Calculated properties

Task: estimate the PBE0 result for LiNiO$_4$P in Pnma (remark: the highest of several in any direction).
Answer: LO phonon at Γ 1195 cm⁻¹